Crystal, Space group, System, Functional, Remark, Result
HoTe3, Cmcm, -, r2SCAN+rVV10, -, "L* (CIELAB colour) 75; redness (a*) 12; CIELAB b* (+ yellow, − blue) 25; CIELAB chroma C* 27"
half-Heusler YPdBi(111) slab, -, "terminated by Bi over Pd, from the bulk band edges", hybrid DFT (HSE06), -, surface EA 4.39 eV
Lu2ZrO5(001) slab, Cmcm, 10.7-Å-thick slab, r2SCAN+D3(BJ)-ATM, -, surface energy γ 1.63 J m⁻²
NiMoF6, R-3, "neutral Mo-on-Ni antisite, 32-atom cell, from the pure elements", r2SCAN+rVV10, -, formation enthalpy -0.15 eV
DyCrO4, I41/amd, "(101) surface, ending in Dy over O", DFT (r2SCAN), -, scalar surface stress ½ Tr f (positive if tensile) -0.6 N/m
TaCoIrAl5, P1, -, DFT (PBEsol), -, density of states within about 0.4 eV of the Fermi energy 0.483 states/eV per atom; energy per atom referenced to the Pmm2 atomic arrangement 25.73 meV atom⁻¹
Sc4GaSiC2, P-6m2, -, DFT (r2SCAN), -, nearest-neighbour Sc–C distance 2.27 angstrom; nearest-neighbour Sc–Si distance 2.95 angstrom; nearest-neighbour Sc–Ga distance 3.08 angstrom
Co3PdMn2, Amm2, -, PET-OMat-S (machine-learned potential), -, shear modulus (VRH average) 96.20 GPa; aggregate Young's modulus Y (VRH) 248.9 GPa; ν (Hill average) 0.293; longitudinal sound velocity v_l (polycrystalline) 5.915 km/s; polycrystalline transverse sound velocity 3.198 km/s; elastic Debye temperature θ_D 469.9 K
"Si1−xGex (x = 0.125)/Si1−xGex (x = 0.28125) heterostructure, (001) orientation, at the in-plane lattice constant of Si", -, -, HSE06 + spin-orbit coupling, -, conduction band offset ΔE_c (positive if lower in Si0.875Ge0.125) 0.0564 eV; valence band offset ΔE_v (positive if lower in Si0.71875Ge0.28125) -0.163 eV; calculated energy gap of Si0.875Ge0.125 1.02 eV; calculated energy gap of Si0.71875Ge0.28125 0.915 eV
MoO2Cl2·H2O, Pmn2_1, CB electrons, HSE06 + spin-orbit coupling, -, "S (300 K, doping 1e+18 cm⁻³) -744 μV K⁻¹; S (300 K, doping 1e+19 cm⁻³) -546 μV K⁻¹; S (300 K, doping 1e+20 cm⁻³) -347 μV K⁻¹; S (300 K, doping 1e+21 cm⁻³) -145 μV K⁻¹"
Ba5Cr5O14, C2/m, -, r2SCAN+U, -, net magnetic moment μ 0.00 μ_B/atom
Tc3P, I-42m, -, DFT (r2SCAN), -, volume-specific absorption cross-section σ_abs/V of a small sphere in H₂O (400–700 nm) 8.8 μm²/μm³; volume-specific absorption cross-section σ_abs/V of a small sphere in H₂O (700–1350 nm) 2.7 μm²/μm³
Ba3InB9O18, P63/m, electrons, r2SCAN + spin-orbit coupling, -, "S (900 K, doping 1e+18 cm⁻³) -563 μV K⁻¹; S (900 K, doping 1e+19 cm⁻³) -366 μV K⁻¹; S (900 K, doping 1e+20 cm⁻³) -175 μV K⁻¹"
La2ZrPd9, P4/mmm, -, DFT (r2SCAN), -, V/N 17.6 Å3/atom
Y2PtAu, P21/m, -, DFT (r2SCAN), -, Y 4d projected DOS at the Fermi level (states/eV per Y atom) 0.74; Pt 5d projected DOS at the Fermi level (states/eV per Pt atom) 0.097; Au 5d projected DOS at the Fermi level (states/eV per Au atom) 0.039
Ta2Nb2CrN5(110) slab, I4mm, 8.6-Å-thick slab, BEEF-vdW, not the ground state, density of states within about 0.2 eV of the Fermi energy 0.336 states/eV per atom; spin polarisation of the electronic states near the Fermi level 3.96 %; largest local spin magnetic moment μ_spin 3.146 μ_B